When tetragonal TiAlN2(001) [rock salt (100)] on orthorhombic Sc2Se3(111) is calculated with r²SCAN+rVV10, the shortest interfacial contact distance is 2.55 Å and the interfacial dipole shift is -3.38 eV.

We ran r²SCAN+rVV10 on cubic TiC(100) on tetragonal Sr4P2O(001) and found that its shortest interfacial contact distance is 2.83 Å and its interfacial dipole shift is 1.36 eV.

When orthorhombic Cu2SnTe3(010) on cubic CoCr2O4(110) is calculated with r²SCAN+rVV10, the shortest interfacial contact distance is 1.95 Å and the interfacial dipole shift is -0.293 eV.

When trigonal Ti2O(01-11) on tetragonal Si3Ge(210) [diamond structure (310)] is calculated with r²SCAN+rVV10, the shortest interfacial contact distance is 2.43 Å and the interfacial dipole shift is -1.27 eV.

When cubic TbZn(111) on trigonal Ag2BaS2(0001) is calculated with r²SCAN+rVV10, the shortest interfacial contact distance is 2.60 Å and the interfacial dipole shift is -1.13 eV.

We ran r²SCAN+rVV10 on TiSi2(010) [Fddd] on tetragonal AgYTe2(101) and found that its shortest interfacial contact distance is 2.52 Å and its interfacial dipole shift is -0.147 eV.

We ran r²SCAN+rVV10 on orthorhombic MoP2(010) on orthorhombic CaSc2O4(101) and found that its shortest interfacial contact distance is 2.05 Å and its interfacial dipole shift is 1.77 eV.

When P-62m Pd2Si(0001) on Pnma Sr2Sn(100) is calculated with r²SCAN+rVV10, the shortest interfacial contact distance is 2.65 Å and the interfacial dipole shift is 2.77 eV.

We ran r²SCAN+rVV10 on rhombohedral Ni3Se2(10-11) on rhombohedral InF3(11-20) and found that its shortest interfacial contact distance is 1.96 Å and its interfacial dipole shift is -1.43 eV.

We ran r²SCAN+rVV10 on orthorhombic VB(001) on hexagonal WSe2(0001) and found that its shortest interfacial contact distance is 2.55 Å and its interfacial dipole shift is -0.02 eV.

We ran r²SCAN+rVV10 on orthorhombic V2B3(010) on orthorhombic AlGaN2(010) [wurtzite (10-10)] and found that its shortest interfacial contact distance is 1.99 Å and its interfacial dipole shift is -0.470 eV.

When hexagonal Ru(10-11) on monoclinic ZrO2(110) is calculated with r²SCAN+rVV10, the shortest interfacial contact distance is 2.03 Å and the interfacial dipole shift is 1.43 eV.

When tetragonal Co2B(110) on hexagonal InN(0001)A is calculated with r²SCAN+rVV10, the shortest interfacial contact distance is 1.83 Å and the interfacial dipole shift is 0.15 eV.

When TaN(10-11) [P-6m2] on monoclinic YTaO4(010) is calculated with r²SCAN+rVV10, the shortest interfacial contact distance is 2.01 Å and the interfacial dipole shift is 0.76 eV.

When orthorhombic BaAg2(112) on orthorhombic Rh2S3(010) is calculated with r²SCAN+rVV10, the shortest interfacial contact distance is 2.56 Å and the interfacial dipole shift is -2.88 eV.

When monoclinic TaSb2(20-1) on orthorhombic FeP2(010) is calculated with r²SCAN+rVV10, the shortest interfacial contact distance is 2.48 Å and the interfacial dipole shift is -0.29 eV.

When I41md NbP(001) on Pmmn CuTe(001) is calculated with r²SCAN+rVV10, the shortest interfacial contact distance is 2.79 Å.

When Fm-3m Ir(110) on F-43m GaN(110) is calculated with r²SCAN+rVV10, the shortest interfacial contact distance is 2.01 Å and the interfacial dipole shift is 0.34 eV.

We ran r²SCAN+rVV10 on tetragonal TaNi2(110) on hexagonal ZnS(0001)A [4H polytype] and found that its shortest interfacial contact distance is 2.11 Å and its interfacial dipole shift is -0.464 eV.

When tetragonal Sn(100) on orthorhombic BaAu2P4(011) is calculated with r²SCAN+rVV10, the shortest interfacial contact distance is 2.59 Å and the interfacial dipole shift is -0.77 eV.

We ran r²SCAN+rVV10 on Fd-3m NdMg2(111) on I41/amd TaBO4(100) and found that its shortest interfacial contact distance is 2.37 Å and its interfacial dipole shift is -1.07 eV.

We ran r²SCAN+rVV10 on P-6c2 BaTiSi3O9(11-20) on Fd-3m ZnAl2O4(111) and found that its shortest interfacial contact distance is 1.63 Å.

When cubic Sc3InN(100) on tetragonal Ba2HfS4(001) is calculated with r²SCAN+rVV10, the shortest interfacial contact distance is 2.60 Å and the interfacial dipole shift is 1.27 eV.

We ran r²SCAN+rVV10 on cubic PtSn2(110) on orthorhombic SrHfO3(001) and found that its shortest interfacial contact distance is 2.11 Å and its interfacial dipole shift is 1.19 eV.